formula	space group	theory	result
Zr-Co-Pt compound Zr₅CoPt₂	Pbam	r²SCAN	energy above hull (E_hull) 62 meV/atom; cohesive energy 6.20 eV per atom; DOS at EF 0.85 per eV per atom; Sommerfeld constant without mass enhancement 16.00 mJ/(mol K²); mass density 9.50 g/cm^3; E_form (SOC) -0.642 eV per atom
Ca-La-Mg compound Ca₂LaMg₃	P4/mmm	r²SCAN	energy above hull (E_hull) 21 meV/atom; cohesive energy 2.30 eV per atom; DOS at EF 0.82 per eV per atom; Sommerfeld constant without mass enhancement 11.58 mJ/(mol K²); mass density 2.56 g/cm^3
Sr-Ca-Mg compound Sr₄Ca₈Mg	C2/m	r²SCAN	energy above hull (E_hull) 42 meV/atom; cohesive energy 1.94 eV per atom; DOS at EF 1.15 per eV per atom; Sommerfeld constant without mass enhancement 35.1 mJ/(mol K²); mass density 1.96 g/cm^3
ordered Hf₀.₂₅Ti₀.₇₅As	P3m1	r²SCAN	energy above hull (E_hull) 2 meV/atom; cohesive energy 5.07 eV per atom; DOS at EF 0.43 per eV per atom; Sommerfeld constant without mass enhancement 2.04 mJ/(mol K²); mass density 7.20 g/cm^3; E_form (SOC) -1.081 eV per atom
lanthanum rhodium platinum telluride La₄RhPtTe₂	P2/m	r2SCAN+rVV10	energy above hull (E_hull) 46 meV/atom; cohesive energy 5.61 eV per atom; DOS at EF 0.75 per eV per atom; Sommerfeld constant without mass enhancement 14.24 mJ/(mol K²); mass density 7.59 g/cm^3; E_form (SOC) -1.368 eV per atom
scandium hafnium tantalum nitride Sc₃Hf₃TaN₈	R-3m	r²SCAN	energy above hull (E_hull) 44 meV/atom; cohesive energy 7.08 eV per atom; DOS at EF 0.14 per eV per atom; Sommerfeld constant without mass enhancement 5.1 mJ/(mol K²); mass density 8.88 g/cm^3; E_form (SOC) -1.917 eV per atom
RhPd5Sn2	Pbam	r²SCAN	energy above hull (E_hull) 43 meV/atom; cohesive energy 4.48 eV per atom; DOS at EF 0.74 per eV per atom; Sommerfeld constant without mass enhancement 14.00 mJ/(mol K²); mass density 11.41 g/cm^3; E_form (SOC) -0.419 eV per atom
Hf-Au-In compound Hf₆AuIn	Pm-3	r²SCAN	energy above hull (E_hull) 44 meV/atom; cohesive energy 5.72 eV per atom; DOS at EF 0.90 per eV per atom; Sommerfeld constant without mass enhancement 16.96 mJ/(mol K²); mass density 13.77 g/cm^3; E_form (SOC) -0.235 eV per atom
Sc-Nb-Pt compound Sc₃NbPt₁₂	P4/mmm	r²SCAN	energy above hull (E_hull) 0.0 meV/atom; cohesive energy 6.45 eV per atom; DOS at EF 0.46 per eV per atom; Sommerfeld constant without mass enhancement 17.1 mJ/(mol K²); mass density 16.95 g/cm^3; E_form (SOC) -1.002 eV per atom
silver rhodium plutonium oxide AgRhPuO₆	C2/c	r²SCAN	energy above hull (E_hull) 94 meV/atom; cohesive energy 4.63 eV per atom; DOS at EF 0.34 per eV per atom; Sommerfeld constant without mass enhancement 7.20 mJ/(mol K²); mass density 7.89 g/cm^3; E_form (SOC) -1.523 eV per atom
Mg-Ni compound Mg₈Ni	I4/mmm	r²SCAN	energy above hull (E_hull) 65 meV/atom; cohesive energy 2.01 eV per atom; DOS at EF 0.35 per eV per atom; Sommerfeld constant without mass enhancement 7.38 mJ/(mol K²); mass density 2.31 g/cm^3
Mg3Au4Al2	C2/m	r²SCAN	energy above hull (E_hull) 47 meV/atom; cohesive energy 3.41 eV per atom; DOS at EF 0.27 per eV per atom; Sommerfeld constant without mass enhancement 5.76 mJ/(mol K²); mass density 9.39 g/cm^3; E_form (SOC) -0.541 eV per atom